Computed values

compound & space group & functional & remark & result \\
\hline
B2NP & Pmm2 & rev-vdW-DF2 & - & cell volume (8 atoms) 99.54 Å³ \\
Na$_2$MoO$_4$ & Fd$\bar{3}$m, No. 227 & PET-OMat-S (machine-learned potential) & - & cell volume V 780.1 Å³; number of formula units Z 8 \\
LaCuAl$_3$ & I4mm, No. 107 & PET-OMat-S (machine-learned potential) & - & cell volume V 197.5 Å³; number of formula units Z 2 \\
Ir$_2$WO$_7$ & Pmmm, No. 47 & r²SCAN+rVV10 & - & conventional cell volume 133.1 Å³; number of atoms in the cell 10 \\
MnFeSb$_2$ & P$\bar{3}$m1, No. 164 & DFT (r2SCAN) & - & cell volume 81.92 Å³; number of formula units Z 1 \\
Cs3AlBi2 & Pbca & r²SCAN+rVV10 & - & volume of the unit cell (48 atoms) 2230 Å³ \\
K2 Rb1 Se4 Ta1 & I-42m & r²SCAN+rVV10 & - & cell volume 520.2 Å³; number of atoms in the cell 16 \\
SrRu$_2$SiAs & I4mm, No. 107 & HISS & - & unit cell volume 183.1 Å³; number of atoms in the cell 10 \\
Mn$_4$Fe$_8$GeSi$_3$ & R$\bar{3}$m, No. 166 & DFT (r2SCAN) & - & volume of the conventional unit cell (hexagonal axes) 526.6 Å³; number of formula units Z 3 \\
HfZrTi2O8 & P2 & DFT (PBE) & - & unit cell volume 156.1 Å³; number of formula units Z 1 \\
In3Al2AsSb4 & R3m & DFT (PBEsol) & - & cell volume (hexagonal axes) 931.0 Å³; number of formula units Z 3; volume per atom 31.03 Å³ \\
LiF & P6$_3$/mmc, No. 194 & DFT (r2SCAN) & - & unit cell volume (4 atoms) 37.28 Å³; volume per atom 9.320 Å³ \\
LaBrI$_2$ & P2$_1$/m, No. 11 & hybrid DFT (HSE06) & - & unit-cell volume 296.6 Å³; number of formula units Z 2 \\
Pb$_2$CGe & P3m1, No. 156 & DFT (PBEsol) & - & volume of the unit cell 195.2 Å³; number of formula units Z 2 \\
PtCu & P-6m2 & DFT (PBEsol) & - & volume of the unit cell 26.90 Å³; number of atoms in the cell 2 \\
Pb2SnSeTe2 & P3m1 & PET-MAD-S 1.6 (machine-learned potential) & - & unit cell volume (6 atoms) 195.0 Å³ \\
Ti$_4$PtNiAl$_6$ & Imm2, No. 44 & hybrid DFT (HSE06) & - & conventional cell volume (24 atoms) 360.4 Å³ \\
Mg$_4$FeRh$_5$ & P4/mmm, No. 123 & DFT (r2SCAN) & - & unit cell volume 144.5 Å³; number of atoms in the cell 10 \\
CuZn$_5$ & R32, No. 155 & SevenNet-l3i5 (machine-learned potential) & doubtful: it relaxed to a cell whose proportions differ from the given one's by over 8% & unit cell volume (hexagonal axes) 256.6 Å³; number of atoms in the cell 18; volume per atom 14.25 Å³ \\
ScAlO$_3$ & R3c, No. 161 & DFT (r2SCAN) & - & unit cell volume (hexagonal axes, 30 atoms) 293.2 Å³ \\
Sr$_3$Ag$_2$Au & Cmmm, No. 65 & DFT (r2SCAN) & - & unit-cell volume 346.0 Å³; number of atoms in the cell 12 \\
Li2CdPb & Fm-3m & DFT (r2SCAN) & - & unit cell volume (16 atoms) 316.2 Å³ \\
C15 CaPd$_2$ & Fd$\bar{3}$m, No. 227 & DFT (PBE) & - & volume of the unit cell 464.4 Å³; number of atoms in the cell 24; volume per atom 19.35 Å³ \\
In$_3$Ga$_4$N$_7$ & R3m, No. 160 & DFT (PBEsol) & - & volume of the conventional unit cell (hexagonal axes) 550.4 Å³; number of atoms in the cell 42; volume per atom 13.10 Å³ \\
Co$_3$FeO$_8$ & Cc, No. 9 & r²SCAN+U & - & volume of the conventional unit cell (Z = 4) 470.9 Å³ \\
TlAcCl & R$\bar{3}$m, No. 166 & r²SCAN+rVV10 & - & volume of the unit cell (hexagonal axes) 557.5 Å³; number of formula units Z 6 \\
KBa$_2$Si & Cmcm, No. 63 & r²SCAN+rVV10 & - & unit cell volume (Z = 4) 834.4 Å³ \\
MnZn & Pm$\bar{3}$m, No. 221 & DFT (PBE) & - & unit cell volume (Z = 1) 28.18 Å³ \\
Cu$_4$Zn$_2$SnGeSe$_8$ & C2, No. 5 & hybrid DFT (HSE06) & doubtful: the cell may not be fully relaxed & cell volume (32 atoms) 729.9 Å³ \\
Ba$_2$Hf$_2$Se$_3$Te$_3$ & P$\bar{6}$m2, No. 187 & DFT (PBEsol) & - & cell volume V 311.5 Å³; number of atoms in the cell 10; volume per atom 31.15 Å³ \\
B1 RbI & - & DFT (PBEsol) & - & volume of the conventional unit cell (Z = 4) 387.9 Å³ \\
RaS & Fm-3m & r²SCAN+rVV10 & - & conventional cell volume (8 atoms) 285.6 Å³ \\